Calculated properties

HSE06 run on zinc-blende Si0.5Ge0.5, H–P defect pair (H_i–P_Ge), an ordered alloy (remark: shallow levels aren't counted) finished: charge state stable across the entire band gap = 0 e
HSE06 run on indium gallium zinc oxide (InGaZnO4) (#10), H–Al defect pair (H_i–Al_Ga), an ordered alloy (remark: shallow levels aren't counted) finished: charge state stable across the entire band gap = 1 e
HSE06 run on bixbyite In2O3 (Ia-3), Hf on In's site next to Si on In's site (remark: shallow levels aren't counted) finished: charge state stable across the entire band gap = 2 e
HSE06 run on elemental silicon (Si), Co–Sn defect pair (Co_i–Sn_Si) (remark: shallow levels aren't counted) finished: charge state stable across the entire band gap = 1 e
HSE06 run on gallium(III) antimonide (GaSb), Si–Be defect pair (SiSb–BeGa) (remark: shallow levels aren't counted) finished: charge state stable across the entire band gap = -2 e